Task: estimate the r2SCAN meta-GGA result for Pd$_{13}$Sb$_{2}$ (P$\bar{1}$).
Answer: N_4d(E$_{F}$) of Pd in states/(eV·Pd atom) 0.54, N_5s(E$_{F}$) of Sb in states/(eV·Sb atom) 0.12 and N_5p(E$_{F}$) of Sb in states/(eV·Sb atom) 0.29

Q: What does r2SCAN+U+rVV10 give for CsCoBr$_{4}$ (I4$_{1}$22)?
A: The in-plane (ab) hole effective mass is 14 m₀ and the hole effective mass along [001] is 1.8 m₀.